Simulation summary

| formula | space group | case | theory | remark | result |
|---|---|---|---|---|---|
| FeRu/a-Al₂O₃ interface | - | - | r2SCAN | a learned potential made the glass; this method failed a lab check: effective work function on HfO₂ | effective work function 4.38 eV |
| AmB4O8 | C2/c | - | r2SCAN shifted to the HSE06 gap | - | refractive index at 589 nm (nearly perpendicular to the bc plane) 2.29; refractive index at 589 nm (along b) 2.47; refractive index at 589 nm (at 8° from c) 3.13 |
| indium niobate (InNbO₄) | P2/c | holes | r2SCAN with spin–orbit coupling | - | Seebeck coefficient at 900 K (doping 1e+18 per cm³) 865 μV/K; Seebeck coefficient at 900 K (doping 1e+19 per cm³) 667 μV/K; Seebeck coefficient at 900 K (doping 1e+20 per cm³) 469 μV/K; Seebeck coefficient at 900 K (doping 1e+21 per cm³) 273 μV/K |
| Cu₂CdGeS₃Se | Cm | - | HSE06 | - | computed smallest direct gap 1.460 eV; shear modulus (Hill average) 28.43 GPa; Young's modulus (Hill average) 74.87 GPa; Poisson's ratio (Hill average) 0.317; longitudinal speed of sound in a polycrystal 4.679 km/s; transverse speed of sound in a polycrystal 2.422 km/s |
| Mg₂Co₃O₈ | P6₃mc | at a temperature of 600 K | r2SCAN+U | - | median free path (heat carriers) 30 nm; median speed (heat carriers) 4.2 km/s; median lifetime (heat carriers) 6.2 ps |
| Ba₃Sr₃Au₄Al₄O₁₀ | R3 | temperature: 300 | r2SCAN | - | lattice thermal conductivity along c at 300 K by the Boltzmann equation in r2SCAN 0.92 W/(m K) |
| V2Ga3Al4 | C2/m | - | r2SCAN | - | mean interband ε2 from 800 to 2500 nm 24 |
| Ca3NS | C2/c | - | r2SCAN shifted to the HSE06 gap | - | computed onset above band gap 0.41 eV; onset of direct absorption at 10 per μm 1.13 eV; direct absorption at 589 nm 11 per μm; efficiency of an ideal solar cell 0.5 μm thick by direct absorption 16.0 % |
| hP16-tungsten triboride | P6₃/mmc | (0001) surface plane, outermost layer 3 B, subsurface W | r2SCAN | - | work function 6.07 eV |
| Na₂BeGeO₄ | P2₁/c | at a temperature of 600 K | r2SCAN | - | frequency below which heat is carried (50%) 64 cm-1; frequency below which heat is carried (90%) 247 cm-1 |
| Zr₂MnIr₂CuAl₂ | P-4m2 | - | r2SCAN | metallic, and in good metals electrons carry most of the heat | bulk over shear modulus 3.56; longitudinal sound speed 4.84 km/s; transverse sound speed 2.19 km/s; mean sound speed 2.47 km/s; Debye temperature 293 K; minimum lattice thermal conductivity 0.82 W/(m K) |
| Cu3Au-type MnPt₃ | - | - | r2SCAN | - | unscreened plasma energy of free electrons 6.28 eV; plasmonic quality −ε1/ε2 at 633 nm 0.17; sunlight absorbed by an opaque piece 35 %; daylight through a 10 nm film 19 %; mean interband ε2 from 800 to 2500 nm 36 |
| TiNb₂Ru₄Al | R-3m | neutral Ru on the Al site, 32-atom host supercell | HISS | - | density of states within about 0.4 eV of the Fermi level 0.204 states/eV per atom |
| Ag₂Al₅ | C2/m | - | rVV10 | - | volume 17.1 Å³/atom |
| GaAl₂SbP₂ | Cm | - | MGGAC | - | mean electron effective mass 0.36 m_e |
| CuFeBr₂I₂ | P1 | (010) biaxial strain, ε = +1% | HSE06 | - | longest distance from Br to its first shell of neighbours 2.500 Å; strain normal to the (010) plane -0.475 % |